Within DFT-r2SCAN, intermetallic La$_{3}$Au$_{2}$In$_{4}$ in C2/m is found to have an E$_{hull}$ of 9 meV atom⁻¹, an E$_{coh}$ of 3.93 eV/atom, a DOS at the Fermi level of 0.59 per eV per atom, a bare linear specific-heat coefficient γ$_{b}$ of 12.51 mJ/(mol K²), a theoretical density of 8.72 g/cm^3 and a formation energy with SOC of -0.806 eV/atom.

intermetallic CaY$_{2}$In$_{9}$ in P4/mmm was studied in DFT-r2SCAN, where its E$_{hull}$ equals 12 meV atom⁻¹, its E$_{coh}$ equals 3.15 eV/atom, its DOS at the Fermi level equals 0.47 per eV per atom, its bare linear specific-heat coefficient γ$_{b}$ equals 13.3 mJ/(mol K²) and its theoretical density equals 6.97 g/cm^3.

Within DFT-r2SCAN, Ba6In5 in Immm is found to have an E$_{hull}$ of 51 meV atom⁻¹, an E$_{coh}$ of 2.69 eV/atom, a DOS at the Fermi level of 0.41 per eV per atom, a bare linear specific-heat coefficient γ$_{b}$ of 10.6 mJ/(mol K²) and a theoretical density of 5.01 g/cm^3.

intermetallic Fe$_{5}$Zn$_{3}$ in Cmmm was studied in DFT-r2SCAN, where its E$_{hull}$ equals 21 meV atom⁻¹, its E$_{coh}$ equals 3.46 eV/atom, its DOS at the Fermi level equals 0.49 per eV per atom, its bare linear specific-heat coefficient γ$_{b}$ equals 9.28 mJ/(mol K²) and its theoretical density equals 7.99 g/cm^3.